{"formula": "C2TaTi", "sg": "#166", "xc": "r2SCAN", "cell volume V (hexagonal axes, 12 atoms) [Å³]": 127.8}
{"formula": "CaCrOS", "sg": "#36", "xc": "r2SCAN", "cell volume V (Z = 4) [Å³]": 277.2, "volume per atom [Å³]": 17.33}
{"formula": "CaNiSi2", "sg": "#160", "xc": "r2SCAN", "cell volume V (hexagonal axes, 12 atoms) [Å³]": 213.1, "volume per atom [Å³]": 17.75}
{"formula": "Cu2Ga2SO3", "sg": "Cm", "xc": "r2SCAN", "cell volume V (Z = 2) [Å³]": 195.6, "volume per atom [Å³]": 12.22}
{"formula": "Hf4Si6Ta5Zr", "sg": "#143", "xc": "PET-OMAD-S (machine-learned potential)", "cell volume V [Å³]": 270.3, "number of formula units Z": 1, "volume per atom [Å³]": 16.89}
{"formula": "Cu4SnGeTe6", "sg": "Cm", "xc": "r2SCAN", "cell volume V [Å³]": 666.1, "number of formula units Z": 2, "volume per atom [Å³]": 27.75}
{"formula": "As3Hg2SbSn2", "sg": "#5", "xc": "HISS", "cell volume V [Å³]": 468.7, "number of formula units Z": 2, "volume per atom [Å³]": 29.29}
{"formula": "magnesium dicarbide", "sg": "#136", "xc": "HSE06", "cell volume V [Å³]": 76.17, "number of atoms in the cell": 6}
{"formula": "AsCo2S2Sb", "sg": "#4", "xc": "PET-MAD-S 1.6 (machine-learned potential)", "cell volume V (Z = 2) [Å³]": 186.2, "volume per atom [Å³]": 15.51}
{"formula": "silver lanthanum double molybdate", "sg": "#82", "xc": "r2SCAN", "cell volume V [Å³]": 334.3, "number of atoms in the cell": 24}
{"formula": "Nb2W3", "sg": "#139", "xc": "revPBE", "cell volume V (10 atoms) [Å³]": 170.5, "volume per atom [Å³]": 17.05}
{"formula": "MoRhTaTi", "sg": "#216", "xc": "PET-OMAD-S (machine-learned potential)", "cell volume V (Z = 4) [Å³]": 245.7}
{"formula": "Ir3MgV2", "sg": "#123", "xc": "SevenNet-0 (machine-learned potential)", "cell volume V [Å³]": 87.38, "number of atoms in the cell": 6, "volume per atom [Å³]": 14.56}
{"formula": "In2PSb", "sg": "#115", "xc": "PET-MAD-S 1.6 (machine-learned potential)", "cell volume V (4 atoms) [Å³]": 120.2, "volume per atom [Å³]": 30.06}
{"formula": "AgCu2F6", "sg": "#12", "xc": "r2SCAN", "cell volume V [Å³]": 229.5, "number of atoms in the cell": 18}
{"formula": "CoHf2N", "sg": "#63", "xc": "HSEsol", "cell volume V (Z = 4) [Å³]": 214.5}